| Crystal | Space group | Theory | Result |
|---|---|---|---|
| LaRh3Si2 | Imma | DFT-r2SCAN | ħω_p 2.7 eV; ⟨v_F²⟩^(1/2) 0.54 ×10⁶ m/s; Fermi-level density of states g(E_F) summed over spin 0.15 per eV per atom; λ_ep 0.13; transport e-ph coupling strength (λ_tr) 0.12; energy below which phonons contribute 50% of the transport coupling constant λ_tr 15 meV |
| D022-TiGa3 | I4/mmm, no. 139 | DFT-r2SCAN | ħω_p 4.8 eV; ⟨v_F²⟩^(1/2) 0.65 ×10⁶ m/s; Fermi-level density of states g(E_F) summed over spin 0.32 per eV per atom; λ_ep 0.23; transport e-ph coupling strength (λ_tr) 0.25; energy below which phonons contribute 50% of the transport coupling constant λ_tr 19 meV |
| LuZnSn2 | P4/nmm | DFT-r2SCAN | ħω_p 5.6 eV; ⟨v_F²⟩^(1/2) 0.85 ×10⁶ m/s; Fermi-level density of states g(E_F) summed over spin 0.36 per eV per atom; λ_ep 0.66; transport e-ph coupling strength (λ_tr) 0.68; energy below which phonons contribute 50% of the transport coupling constant λ_tr 8.1 meV |
| Mo2 V1 W1 | Fm-3m, no. 225 | PBEsol with spin–orbit coupling | ħω_p 7.4 eV; ⟨v_F²⟩^(1/2) 0.80 ×10⁶ m/s; logarithmic moment ω_ln of the Eliashberg function 24 meV; coupling-weighted RMS phonon energy 26 meV; Eliashberg function moment 2∫ω α²F(ω) dω 170 meV²; energy below which phonons contribute 50% of the EPC constant λ 27 meV |
| Au2 Mg1 Pd1 | P4/mmm, no. 123 | DFT-r2SCAN | a-axis plasma energy 6.3 eV; c-axis plasma frequency 4.2 eV |
| O1 Si1 Ti3 | Cmcm, no. 63 | DFT-r2SCAN | ħω_p 3.1 eV; ⟨v_F²⟩^(1/2) 0.36 ×10⁶ m/s; logarithmic moment ω_ln of the Eliashberg function 30 meV; coupling-weighted RMS phonon energy 36 meV; Eliashberg function moment 2∫ω α²F(ω) dω 330 meV²; energy below which phonons contribute 50% of the EPC constant λ 30 meV |
| Ca4 Cu3 Zn1 | Pmm2, no. 25 | DFT-r2SCAN | ħω_p 4.3 eV; ⟨v_F²⟩^(1/2) 0.54 ×10⁶ m/s; Fermi-level density of states g(E_F) summed over spin 0.59 per eV per atom; λ_ep 0.27; transport e-ph coupling strength (λ_tr) 0.27; energy below which phonons contribute 50% of the transport coupling constant λ_tr 12 meV |
| DyRuAsO | P4/nmm | DFT-r2SCAN | ħω_p 2.8 eV; ⟨v_F²⟩^(1/2) 0.46 ×10⁶ m/s; logarithmic moment ω_ln of the Eliashberg function 15 meV; coupling-weighted RMS phonon energy 21 meV; Eliashberg function moment 2∫ω α²F(ω) dω 91 meV²; energy below which phonons contribute 50% of the EPC constant λ 18 meV |
| P2 Ru2 Y1 | I4/mmm, no. 139 | DFT-r2SCAN | a-axis plasma energy 3.7 eV; c-axis plasma frequency 5.4 eV |
| Ge1 Sn3 | P-4m2, no. 115 | PBEsol with spin–orbit coupling | ħω_p 1.5 eV; ⟨v_F²⟩^(1/2) 0.62 ×10⁶ m/s; Fermi-level density of states g(E_F) summed over spin 0.07 per eV per atom; λ_ep 0.05; transport e-ph coupling strength (λ_tr) 0.05; energy below which phonons contribute 50% of the transport coupling constant λ_tr 14 meV |
| Ca1 In2 Pt1 | Cmcm, no. 63 | DFT-r2SCAN | a-axis plasma energy 5.0 eV; ω_p (E ∥ b) 3.9 eV; c-axis plasma frequency 5.7 eV |
| Ga6 Ir1 Sr1 | P4/mmm, no. 123 | DFT-r2SCAN | a-axis plasma energy 5.7 eV; c-axis plasma frequency 4.1 eV |